Simulation summary

crystal; symmetry; case; theory; remark; static dielectric constant; measured
TmFeO₃; Pnma; -; PBE0; -; 26.0; -
MgAgCl₃; R-3; -; PBEsol; -; 9.0; -
TeO₃; R-3c; +3% uniaxial strain along [0001], other dimensions held; PBEsol; doubtful; 15.6; -
MgCdZn₃S₅; R3m; -; r²SCAN; -; 8.3; -
Ba₂S₃; I4₁md; -; r2SCAN and r2SCAN+rVV10; -; 12.8; -
K₂In₂SiGe₃O₁₂; P1; -; PBEsol; -; 8.3; -
NaSr₂InI₆; R3; -; r²SCAN; -; 8.3; -
In₂CrVO₆; R3; -; r2SCAN+U and HSE06; -; 14.4; -
BeZn₄S₅; I-4m2; +2.4% biaxial strain in the (001) plane; PBEsol; -; 9.1; -
ScZn₂SbO₆; R3; -; PBEsol; -; 19.2; -
Hf2SeS3; P-3m1; -; r2SCAN and r2SCAN+rVV10; -; 26.8; -
ScGaAl₂N₄; Pm; -; PBEsol; -; 10.8; -
BaTmFe4O7; P21; -; r2SCAN+U and HSE06; -; 15.4; -
GaC4N2H4Cl3; C2/c; -; r2SCAN and r2SCAN+rVV10; -; 4.6; -
CsGeTeS2; P1; -; PBEsol; doubtful; 12.1; -
Mg₂CdZn₂Se₅; Imm2; -; r2SCAN and r2SCAN+rVV10; -; 8.3; -
ZrCoBi; F-43m; -; r²SCAN; -; 28.2; -
AgBiSeS; P6₃mc; -; r2SCAN and r2SCAN+rVV10; has imaginary modes; 53.3; -
rocksalt RbF; Fm-3m; -; r2SCAN+D3; -; 5.9; static permittivity 6.48 (NaCl type)
Pr₂O₂S; P-3m1; -; r²SCAN; -; 13.6; -
MgSc₂Se₄; I-42m; -; r2SCAN+D3(BJ)-ATM; -; 7.9; -
Rb₂TlInO₄; P2/m; -; r2SCAN+D4; -; 11.8; -
MgBe₇C₄; P-43m; -; PBEsol; doubtful; 16.9; -
Ca₂Te₂O₇; Cm; -; r²SCAN; -; 19.2; -